Calculated properties

Crystal; Symmetry; Method; Remark; Result
MgPbSSe; R3m; PET-OMAD-S (machine-learned potential); -; "cell volume (hexagonal axes) 274.1 Å³; number of atoms in the cell 12; volume per atom 22.84 Å³"
MgHgS2; R-3m; N12; -; cell volume (hexagonal axes, 12 atoms) 283.4 Å³
PuGe₃; Pm-3m; DFT (r2SCAN); -; "cell volume 77.16 Å³; number of formula units Z 1"
Co₄PtFe; Pmm2; EAM (force field); -; "cell volume 70.04 Å³; number of atoms in the cell 6"
Sm₂Pt₂Sb; P4/mbm; DFT-PBE; -; "cell volume (Z = 2) 234.6 Å³; volume per atom 23.46 Å³"
Cu5AuIn2; I4/mmm; optB88-vdW; -; "cell volume 243.7 Å³; number of formula units Z 2; volume per atom 15.23 Å³"
La₅PdSe₄; I4/mmm; r²SCAN+rVV10; -; "cell volume 561.4 Å³; number of atoms in the cell 20"
Ti₆Au₄InPb; I4/mmm; hybrid DFT (HSE06); doubtful: the cells may be in different spin or electronic states, so their differences needn't come from the stated change; "cell volume 423.1 Å³; number of atoms in the cell 24; volume per atom 17.63 Å³"
MgCuAs; Pnma; DFT (r2SCAN); -; "cell volume 194.5 Å³; number of atoms in the cell 12; volume per atom 16.21 Å³"
TaHf₇Si₈; Pmmm; DFT-PBEsol; -; "cell volume (16 atoms) 269.0 Å³; volume per atom 16.81 Å³"
Sc6O5; C2/m; DFT (r2SCAN); -; cell volume (22 atoms) 266.0 Å³
NiSc₂SbO₆; R3; r²SCAN+U+rVV10; -; "cell volume (hexagonal axes) 1469 Å³; number of atoms in the cell 120"
Ba2TiNbO6; Fm-3m; DFT-PBE; -; cell volume (Z = 4) 549.8 Å³
BaAu₄Cd₂; I4/mcm; DFT (r2SCAN); -; "cell volume 648.5 Å³; number of atoms in the cell 28"
CaMg₂As₂; P-3m1; SevenNet-l3i5+D3(BJ) (machine-learned potential); -; cell volume (Z = 1) 113.3 Å³
C₉H₁₄N₂O₂S; P-1; r²SCAN+rVV10; -; "cell volume 496.2 Å³; number of formula units Z 2"